Computed values

We ran r2SCAN on orthorhombic TiPd4Au (Cmme, no. 67) and found that its CIELAB lightness is 85, its a* value is -2, its CIELAB b* is 1 and its C* is 2.

When Hf4CoNi (I422) is calculated with r2SCAN, the bulk modulus B0 is 129 GPa.

We ran HSE06 on monoclinic HgBiSb (P2_1/m, no. 11) and found that its calculated band gap is 0.00 eV.

We ran r2SCAN+U on triclinic CrVMoO7 (P-1, no. 2) and found that its rms displacement of Mo along the a axis at 298 K is 0.085 Å, its rms displacement u_rms of Mo along [010] at T = 298 K is 0.095 Å, its root-mean-square displacement of molybdenum along the c axis at 298 K is 0.071 Å, its rms displacement of O along the a axis at 298 K is 0.117 Å, its rms displacement u_rms of O along [010] at T = 298 K is 0.117 Å and its root-mean-square displacement of oxygen along the c axis at 298 K is 0.114 Å.

We ran HSE06 with spin–orbit coupling on mobile holes (h⁺) in monoclinic YAgSn2Se4 (P2/m, no. 10) and found that its S (900 K, doping 1e+18 cm⁻³) is 498 μV K⁻¹, its S (900 K, doping 1e+19 cm⁻³) is 477 μV K⁻¹, its S (900 K, doping 1e+20 cm⁻³) is 284 μV K⁻¹ and its S (900 K, doping 1e+21 cm⁻³) is 106 μV K⁻¹.

We ran r2SCAN on monoclinic Ba3Ag4In4 (C2/m, no. 12) and found that its ε′(633 nm) is -7.7 and its imaginary part of the dielectric function at 633 nm is 9.4.

We ran r2SCAN+rVV10 on monoclinic Na2CrHf2Te6 (C2/m, no. 12) and found that its local magnetic moment on Cr is 3.60 μ_B and its local magnetic moment on Hf is 0.08 μ_B.

We ran r2SCAN+U on Cs3Fe2F9 (P63/mmc) (at 300 K) and found that its lattice contribution to the thermal conductivity along a within one grain of size 100 nm is 0.73 W/mK, its b-axis κph within one 100 nm crystallite is 0.73 W/mK and its κL along c in a single 100 nm grain is 0.88 W/mK.